We ran GGA-PBEsol on Na on the Ca site (NaCa) in tetragonal Ca1 Cu1 Ge2 Pt1 [I-4m2] (1 in 5) and found that its ΔE_sub is 1.7 eV.

When Ni substituting for Cr in Zr2CrZn [P4/mmm] (1 in 8) is calculated with GGA-PBEsol, the ΔE_sub is -1.0 eV.

When In on the Mg site (InMg) in rhombohedral Ag4 Al2 Mg1 [R-3m] (1 in 4) is calculated with r²SCAN+SOC (remark: doubtful: it includes the strain energy of another functional's geometry), the ΔE_sub is 0.9 eV.

We ran r²SCAN on Rh substituting for Ni in TiCoNiCu [F-43m] (1 in 8) and found that its ΔE_sub is -0.6 eV.

We ran HSE on Ga on the Mg site (GaMg) in orthorhombic Ba1 H4 Mg1 [Cmcm] (1 in 8) (remark: doubtful: it includes the strain energy of another functional's geometry) and found that its ΔE_sub is 2.4 eV.

When Ge substituting for In (site 4 of 4) in In4Au3SnBi [P3m1] (1 in 16) is calculated with r²SCAN-L (remark: doubtful: it includes the strain energy of another functional's geometry), the ΔE_sub is 0.7 eV.

When P on the C site (PC) (site 1 of 4) in triclinic C4 Ge3 Si7 [P1] (1 in 8) is calculated with r²SCAN (remark: doubtful: it includes the strain energy of another functional's geometry), the ΔE_sub is 1.2 eV.

We ran r²SCAN+D3(BJ) on Nb on the Mo site (NbMo) in orthorhombic Mo2 Se8 Ta1 W1 [Imm2] (1 in 4) (remark: doubtful: the cells may differ in a second way, such as a distortion that only some of them made, so their differences needn't come from the stated change) and found that its ΔE_sub is -0.7 eV.

When Bi on the Te site (BiTe) (site 2 of 3) in monoclinic Hg1 Se3 Te3 Zn5 [Cm] (1 in 9) is calculated with r²SCAN (remark: doubtful), the ΔE_sub is 2.1 eV.

When S substituting for As (site 3 of 3) in In4Ga4As3Sb5 [Pmm2] (1 in 6) is calculated with r²SCAN+D4+SOC (remark: doubtful: it includes the strain energy of another functional's geometry), the ΔE_sub is 0.0 eV.

When Sc on the Zr site (ScZr) in hexagonal P1 Sb1 Zr2 [P63/mmc] (1 in 16) is calculated with AM05 (remark: doubtful: it includes the strain energy of another functional's geometry), the ΔE_sub is 0.0 eV.

When Ga on the Sb site (GaSb) in tetradymite-type Sb2SeTe2 (1 in 14) is calculated with PBEsol+D3 (remark: doubtful: it includes the strain energy of another functional's geometry), the ΔE_sub is -0.2 eV.

When Sb on the As site (SbAs) in hexagonal As2 Ba3 Ca3 P4 [P-62m] (1 in 6) is calculated with r²SCAN, the ΔE_sub is 0.3 eV.

We ran GGA-PBEsol on Hg substituting for Zn in YHfZn2 [P4/mmm] (1 in 16) and found that its ΔE_sub is 0.0 eV.

When Si on the Al site (SiAl) in tetragonal Al2 Y3 Zn1 [P4/mmm] (1 in 8) is calculated with BEEF-vdW, the ΔE_sub is -0.1 eV.

When Si on the Bi site (SiBi) in rhombohedral Bi2 Ca1 Li2 Na2 [R-3m] (1 in 8) is calculated with LDA (remark: doubtful: it includes the strain energy of another functional's geometry), the ΔE_sub is 1.9 eV.

When Hf substituting for Ca (7-fold site) in CaGe2 [P-3m1] (1 in 12) is calculated with GAM (remark: doubtful: it includes the strain energy of another functional's geometry), the ΔE_sub is 2.1 eV.

When F on the O site (FO) (site 3 of 5) in monoclinic Mo1 O4 Zn1 [C2/m] (1 in 16) is calculated with GGA-PBEsol, the ΔE_sub is 0.5 eV.

When Mg on the Pd site (MgPd) (next to 7 Pd and 5 Ti) in monoclinic Pd3 Ti2 [C2/m] (1 in 18) is calculated with r²SCAN, the ΔE_sub is 1.0 eV.

We ran MS-PBEl on P on the O site (PO) in cubic Am1 O2 [Fm-3m] (1 in 16) (remark: doubtful: it includes the strain energy of another functional's geometry) and found that its ΔE_sub is 6.8 eV.

We ran LDA on Au on the Nb site (AuNb) in A15 Nb3In (1 in 24) (remark: doubtful: it includes the strain energy of another functional's geometry) and found that its ΔE_sub is -0.5 eV.

We ran SevenNet-0+D3(BJ) (machine-learned potential) on As on the S site (AsS) in tetragonal S2 Se1 Te1 Zn4 [P-4m2] (1 in 8) and found that its ΔE_sub is 1.7 eV.

When Sr substituting for Rb (8-fold site) in Rb2HgGeSe4 [I-4] (1 in 8) is calculated with PET-MAD-S 1.6 (machine-learned potential), the ΔE_sub is -1.2 eV.

When Ag on the Rh site (AgRh) in tetragonal Al1 Hf1 Rh4 Zn2 [P4/mmm] (1 in 16) is calculated with BEEF-vdW, the ΔE_sub is 1.7 eV.

When Cd substituting for Zn (next to 4 Mg and 8 Pt) in MgPt4Zn3 [I4/mmm] (1 in 15) is calculated with GGA-PBEsol, the ΔE_sub is 0.6 eV.

When Re on the W site (ReW) in tetragonal WO3 [P4/nmm] (1 in 8) is calculated with MS0, the ΔE_sub is 2.6 eV.

We ran LDA on Mg on the Cd site (MgCd) (site 1 of 2) in monoclinic Cd1 Hg1 S1 Se1 [Pm] (1 in 8) (remark: doubtful: it includes the strain energy of another functional's geometry) and found that its ΔE_sub is -1.6 eV.

When Cu on the Mn site (CuMn) in tetragonal Al1 Fe1 Mn1 Mo1 [P4mm] (1 in 8) is calculated with r²SCAN+rVV10, the ΔE_sub is 0.5 eV.

We ran GGA-PBEsol on Pd on the Be site (PdBe) in wurtzite-derived BeSiN2 (1 in 8) and found that its ΔE_sub is 6.6 eV.

When Mn on the Ni site (MnNi) in cubic Mg1 Ni4 Sc1 [F-43m] (1 in 16) is calculated with r²SCAN+rVV10 (remark: doubtful: it includes the strain energy of another functional's geometry), the ΔE_sub is 0.2 eV.

We ran HSE on C substituting for O in akimotoite (MgSiO3) [R-3] (1 in 42) and found that its ΔE_sub is 9.4 eV.

We ran HSE on F on the O site (FO) (site 4 of 4) in tetragonal Ba2 Nb5 O9 [P4/mmm] (1 in 18) (remark: doubtful: it includes the strain energy of another functional's geometry) and found that its ΔE_sub is 1.2 eV.